* BeSnP2 (I-42d, no. 122), temperature: 300, grain: 20, mass of: Be, mass: 118.7: Boltzmann equation in PET-MAD, on a structure that the potential relaxed and DFT didn't, with Be's mass set to 118.7 mean LTC at 300 K and 20 nm grain size from BTE calculations with a machine-learned force field after changing the mass of one element 5.66 W/m·K